Sr<sub>2</sub>RhGa in R3m, rhombohedral by PBEsol => product of resistivity and electron mean free path in the ab plane 17.57 10⁻¹⁶ Ω m², c-axis resistivity scaling figure of merit (ρ<sub>0λ</sub>) 19.46 10⁻¹⁶ Ω m², Poisson's ratio (Voigt–Reuss–Hill average) 0.360, polycrystalline P-wave velocity 2.914 km/s, polycrystalline shear wave velocity 1.364 km/s, θ<sub>D</sub> from elastic constants 144.4 K
Ca<sub>2</sub>LaAlN in P4/mmm, tetragonal by PBEsol => product of resistivity and electron mean free path in the ab plane 17.65 10⁻¹⁶ Ω m², c-axis resistivity scaling figure of merit (ρ<sub>0λ</sub>) 17.58 10⁻¹⁶ Ω m², Poisson's ratio (Voigt–Reuss–Hill average) 0.240, polycrystalline P-wave velocity 5.437 km/s, polycrystalline shear wave velocity 3.181 km/s, θ<sub>D</sub> from elastic constants 366.0 K
TaW<sub>2</sub>Ga in P4/mmm, tetragonal by r²SCAN => product of resistivity and electron mean free path in the ab plane 14.96 10⁻¹⁶ Ω m², c-axis resistivity scaling figure of merit (ρ<sub>0λ</sub>) 7.607 10⁻¹⁶ Ω m²
CaAg3Zn2 in P6/mmm by PBEsol => product of resistivity and electron mean free path in the ab plane 14.44 10⁻¹⁶ Ω m², c-axis resistivity scaling figure of merit (ρ<sub>0λ</sub>) 8.161 10⁻¹⁶ Ω m², Poisson's ratio (Voigt–Reuss–Hill average) 0.320, polycrystalline P-wave velocity 4.183 km/s, polycrystalline shear wave velocity 2.151 km/s, θ<sub>D</sub> from elastic constants 269.0 K
Ir<sub>2</sub>Si<sub>3</sub> in P-3m1, trigonal by PBEsol => product of resistivity and electron mean free path in the ab plane 15.08 10⁻¹⁶ Ω m², c-axis resistivity scaling figure of merit (ρ<sub>0λ</sub>) 31.15 10⁻¹⁶ Ω m², Poisson's ratio (Voigt–Reuss–Hill average) 0.365, polycrystalline P-wave velocity 5.366 km/s, polycrystalline shear wave velocity 2.473 km/s, θ<sub>D</sub> from elastic constants 340.6 K
VW in P4/nmm by PBEsol => product of resistivity and electron mean free path in the ab plane 6.080 10⁻¹⁶ Ω m², c-axis resistivity scaling figure of merit (ρ<sub>0λ</sub>) 6.431 10⁻¹⁶ Ω m²
AgIrZn<sub>2</sub> in I-4m2, tetragonal, on the lattice of MgIrZn2 by r²SCAN => product of resistivity and electron mean free path in the ab plane 12.52 10⁻¹⁶ Ω m², c-axis resistivity scaling figure of merit (ρ<sub>0λ</sub>) 7.836 10⁻¹⁶ Ω m²
LiCuH in P4/mmm, tetragonal, on the lattice of LiPdH by optB88-vdW => product of resistivity and electron mean free path in the ab plane 8.849 10⁻¹⁶ Ω m², c-axis resistivity scaling figure of merit (ρ<sub>0λ</sub>) 11.43 10⁻¹⁶ Ω m²